## intermetallic Cu3Ni3Sn2 (P-6m2, no. 187), superlattice, 1/1 stacking
PET-OMat-S (machine-learned potential) results
B0: 137 GPa

## ZnAl2Se3S (P1)
r2SCAN results
B0: 46 GPa

## intermetallic TiWRe (P4mm, no. 99)
r2SCAN results
B0: 262 GPa

## RbKNaP (P63mc)
PBEsol results
B0: 17 GPa

## yttrium titanium indium carbide (YTi2InC) (P4/mmm, no. 123)
SOGGA results
B0: 126 GPa

## CaSnSeS (Pmm2, no. 25)
r2SCAN+rVV10 results
B0: 49 GPa

## sodium rhodium chloride (Na3RhCl6) (P-31c, no. 163)
r2SCAN results
B0: 23 GPa

## C12H19NO3 (P1, no. 1)
r2SCAN+rVV10 results
B0: 11 GPa